Ga3Al2P2Sb3 (space group R3m) by PET-OMAD-S (machine-learned potential) => unit cell volume (hexagonal axes) 749.3 Å³, number of formula units Z 3
delta-TiCu (space group P4/mmm) by r2SCAN => unit cell volume 28.04 Å³, number of formula units Z 1
Hf2Ru (space group P4/mmm) by MACE-MPA-0 (machine-learned potential) => unit cell volume (Z = 2) 111.6 Å³
TlTaSe3 (space group C2221) by r2SCAN+rVV10 => unit cell volume 532.0 Å³, number of formula units Z 4, volume per atom 26.60 Å³
BeHgS2 (space group I-42d) by MACE-MPA-0+D3(BJ) (machine-learned potential) => unit cell volume (16 atoms) 298.6 Å³
Sc3B4S (space group R-3m) by r2SCAN => unit cell volume (hexagonal axes, Z = 3) 282.2 Å³, volume per atom 11.76 Å³
Y2Ag2ZnHgGa4 (space group C222) by HSE06 => unit cell volume (20 atoms) 395.7 Å³, volume per atom 19.78 Å³
hexagonal close-packed elemental cadmium by PBEsol => unit cell volume 41.34 Å³, number of atoms in the cell 2